Task: estimate the r²SCAN + SOC result for electrons in c-boron nitride.
Answer: thermopower at 900 K for a doping level of 1e+18 cm⁻³ -619 μV K⁻¹, thermopower at 900 K for a doping level of 1e+19 cm⁻³ -422 μV K⁻¹, thermopower at 900 K for a doping level of 1e+20 cm⁻³ -229 μV K⁻¹ and thermopower at 900 K for a doping level of 1e+21 cm⁻³ -78 μV K⁻¹

Q: What does r²SCAN + SOC give for electrons in caesium zirconate (Cmcm, no. 63)?
A: The thermopower at 900 K for a doping level of 1e+18 cm⁻³ is -667 μV K⁻¹, the thermopower at 900 K for a doping level of 1e+19 cm⁻³ is -469 μV K⁻¹, the thermopower at 900 K for a doping level of 1e+20 cm⁻³ is -275 μV K⁻¹ and the thermopower at 900 K for a doping level of 1e+21 cm⁻³ is -105 μV K⁻¹.

Q: What does r²SCAN + SOC give for electrons in RbLiBr2 (Cmcm, no. 63)?
A: The thermopower at 900 K for a doping level of 1e+18 cm⁻³ is -514 μV K⁻¹, the thermopower at 900 K for a doping level of 1e+19 cm⁻³ is -318 μV K⁻¹ and the thermopower at 900 K for a doping level of 1e+20 cm⁻³ is -140 μV K⁻¹.

Task: estimate the r²SCAN + SOC result for holes in gamma-barium pentafluoroaluminate (remark: The holes are so heavy that they may hop rather than move in bands, which the calculation assumes).
Answer: thermopower at 900 K for a doping level of 1e+18 cm⁻³ 916 μV K⁻¹, thermopower at 900 K for a doping level of 1e+19 cm⁻³ 718 μV K⁻¹, thermopower at 900 K for a doping level of 1e+20 cm⁻³ 520 μV K⁻¹ and thermopower at 900 K for a doping level of 1e+21 cm⁻³ 323 μV K⁻¹